Simulation summary

At the r2SCAN+rVV10 level, Bi2AlNaK2 (No. 72) shows a mean electron mass of 0.12 electron masses.

According to DFT (r2SCAN), GaCa2Si3 (No. 44) has a permittivity at 633 nm (ε1) of -0.68 and a permittivity at 633 nm (ε2) of 10.

According to MACE-MPA-0 (machine-learned potential), Lu2MgSiO6 (No. 148) has an energy of formation of -3.30 eV per atom.

At the r2SCAN+rVV10 level, the Mössbauer signal from 119Sn nuclei in SnIrBa2N (No. 123) shows an isomer shift against CaSnO3 or SnO2 (Sn) of 2.35 mm/s, a quadrupole splitting (Sn) of -1.40 mm/s, a field gradient Vzz (Sn) of 16.9 ×10²¹ V/m² and a field gradient's asymmetry (Sn) of 0.00.

At the r2SCAN+rVV10 level, C16H8Br2N2 (No. 9) shows an energy of formation of 0.14 eV per atom.

At the r2SCAN+rVV10 level, Tl3Bi3ZrSe8 (R-3m) shows an energy above hull of 17 meV/atom, a cohesive energy of 3.52 eV/atom, a density of 7.16 g/cm³ and a formation energy with spin-orbit coupling of -0.616 eV/atom.

At the DFT (r2SCAN) level, Mg2SiO4 (dimagnesium silicate) (No. 36) (at 600 kelvin) shows a cubic forces at classical thermal displacements percent of harmonic of 15, a four phonon percent of heat carrying phonons scattering of 14 and a tunnelling percent of conductivity of 25.

At the SCAN+rVV10 level, a Vac_Ba× center in ScBaB2O6 (No. 148) (relative to the pure elements, supercell of 40 atoms) (remark: doubtful: it includes the strain energy of another functional's geometry) shows a defect formation energy of 11.59 eV.

At the DFT (r2SCAN) level, Ga7NiLa2 (No. 109) shows a states at the Fermi level of 0.25 per eV per atom.

According to DFT (r2SCAN), AgCrSnSe4 (Imma) (at 600 K) has a frequency below which heat is carried (50%) of 30 cm-1 and a frequency below which heat is carried (90%) of 92 cm-1.

At the hybrid DFT (HSE06) level, Fe2NiTe2 (No. 72) shows a calculated least direct gap of 0.74 eV.

At the r2SCAN+rVV10 level, CdS6I2 (No. 12) shows a nearest neighbours (S–S) of 2.07 Å, a nearest neighbours (Cd–S) of 2.76 Å and a nearest neighbours (Cd–I) of 2.94 Å.

According to DFT (r2SCAN), MgCu2SiSe4 (No. 121) (at 300 kelvin) has a frequency below which heat is carried (50%) of 30 cm-1 and a frequency below which heat is carried (90%) of 81 cm-1.

According to r2SCAN+rVV10, glassy Bi0.39Al0.21W0.1Te0.3Ox (remark: a learned potential made the glass) has a Cahill-Pohl minimum thermal conductivity at 300 K of 0.58 W/(m K), a Cahill-Pohl minimum thermal conductivity at high temperature of 0.61 W/(m K), a longitudinal speed of sound of 3.20 km/s and a transverse speed of sound of 1.81 km/s.

According to DFT (r2SCAN), OsTiSr4O8 (No. 65) has a volume of 13.8 Å³ per atom.

At the DFT (PBEsol) level, Sn2CrO6 (No. 136) (uniaxial [110] strain of -2.4%) shows a density of states within about 0.4 eV of the Fermi level of 0.249 states/eV per atom, a spin polarisation near the Fermi level of 99.96 %, a largest spin moment on one atom of 1.983 μB, an energy relative to the unstrained cell of 7.905 meV/atom and a uniaxial stress, positive in tension of -9.159 GPa.

According to DFT (r2SCAN), WVC2 (R-3m) has a density of states within about 0.2 eV of the Fermi level of 0.519 states/eV per atom, a mean Fermi velocity of 5.804 10⁵ m/s, a Drude plasma energy (mean over directions) of 7.377 eV, a Drude plasma energy (in the basal plane) of 7.428 eV, a Drude plasma energy (along c) of 7.274 eV and a resistivity times mean free path, ρλ (mean over directions) of 5.793 10⁻¹⁶ Ω m².

At the r2SCAN+rVV10 level, BiSbTe3 (No. 160) shows a rms displacement along one axis at 298 K (Bi) of 0.127 Å, a rms displacement along one axis at 298 K (Sb) of 0.129 Å and a rms displacement along one axis at 298 K (Te) of 0.114 Å.

At the r2SCAN with HSE06 band edges level, an In_Cd center in Cd2MgS3 (No. 44) (growth conditions giving the lowest defect formation energy) (remark: further charges may be stable) shows a formation energy with Fermi level at valence band top (charge +1) of -1.88 eV and a formation energy with Fermi level at valence band top (charge -1) of 4.15 eV.

At the r2SCAN + SOC level, C13H14N2O6S (No. 2) shows a r2SCAN gap with the coupling of 3.54 eV.

At the DFT (r2SCAN) level, Ag2SnSb (R3m) shows a density of 7.822 g/cm³, a mean distance to the nearest neighbour of 2.892 Å, a lattice constant a of 4.426 Å, a lattice constant c of 17.12 Å and a mean distance from the Ag site to its 7 nearest neighbours of 2.923 Å.

According to MS2, Mg5STe4 (No. 44) (remark: doubtful: it includes the strain energy of another functional's geometry) has an energy of formation of -1.04 eV per atom.

According to HSE06 + SOC, n-type carriers in 6H-perovskite MgBa3Sb2O9 has a Seebeck coefficient at 300 K (doping 1e+18 per cm³) of -372 μV/K, a Seebeck coefficient at 300 K (doping 1e+19 per cm³) of -185 μV/K and a Seebeck coefficient at 300 K (doping 1e+20 per cm³) of -59 μV/K.

According to r2SCAN with HSE06 band edges, Sb on Sn's site in Ag2BeSnS4 (I-4) has a transition level above valence band (+1/0) of 1.19 eV, a transition level below conduction band (+1/0) of 0.89 eV, a transition level above valence band (0/-1) of 1.62 eV and a transition level below conduction band (0/-1) of 0.45 eV.

At the r2SCAN with HSE06 band edges level, a Vac_Ga center in hexagonal GaInO3 (growth conditions giving the lowest defect formation energy) shows a formation energy with Fermi level in mid gap of 6.41 eV.

According to DFT (r2SCAN), Mg4CsP2As (No. 123) has a lowest optical phonon at the zone centre (negative if imaginary) of 37.48 cm⁻¹.

According to DFT (r2SCAN), AgCu3 (No. 15) has a volume of 13.0 Å³ per atom.

At the r2SCAN+rVV10 level, C4H6CuO6 (No. 14) shows an electron mass (at 11° from the normal to the ab plane) of 12 m_e, an electron mass (along b) of 20 m_e and an electron mass (at 11° from a) of 22 m_e.

At the hybrid DFT (HSE06) level, Cr3Si-type PtTi3 (under +4.5% shear between [001] and [110]) (remark: without LO-TO splitting) shows a top optical phonon of 312 cm⁻¹.

According to r2SCAN+rVV10, P63/mmc Ti2AlC(0001) on Pm-3m BaSnO3(110) (remark: this method failed a lab check: work of separation) has a work of separation of 5.18 J/m².

According to DFT (r2SCAN), RuMg3Y (No. 11) (remark: elastically unstable) has a density of 3.98 g/cm³.

At the r2SCAN+rVV10 level, a film of Cmc21 Gd3GaO6(110) on P63mc MgTe(11-20) shows a work of separation of 0.889 J/m², a shortest distance across of 1.95 Å and an interface dipole of -1.71 eV.